When Ca3PtAg2 (Cmmm) is calculated with r2SCAN meta-GGA, the reflectance (450 nm) is 52 %, the reflectance (550 nm) is 64 %, the reflectance (633 nm) is 71 % and the reflectance (650 nm) is 70 %.
When Ca₂ZrTiSi₂O₁₀ (P1̄) (evaluated at temperature T = 600 K) is calculated with r2SCAN meta-GGA, the lattice thermal conductivity within one 100 nm grain (a) is 2.1 W/(m K), the lattice thermal conductivity within one 100 nm grain (b) is 2.2 W/(m K) and the lattice thermal conductivity within one 100 nm grain (c) is 2.0 W/(m K).
We ran r2SCAN meta-GGA on Rb3Sr2PuO6 (C2/m) and found that its energy above hull is 0.0 meV/atom, its cohesive energy is 4.73 eV/atom and its density is 5.75 g/cm³.
When In(101) on YF3(010) (β-YF3 structure) is calculated with r2SCAN+rVV10, the spacing is 2.95 Å.
When ZnIrF₆ (R3̄) is calculated with r2SCAN meta-GGA, the nearest neighbours (Ir–F) is 1.95 Å and the nearest neighbours (Zn–F) is 2.02 Å.
When AgTi₃S₆ (P3̄1c) is calculated with r2SCAN meta-GGA, the volume is 19.6 Å³/atom.
We ran r2SCAN meta-GGA on the Ho₅CuS₄(100) surface (I4/m) and found that its surface energy is 1.08 J/m2.
We ran r2SCAN meta-GGA on Rb2Li2GeO4 (P-1) and found that its theoretical least direct gap is 4.36 eV.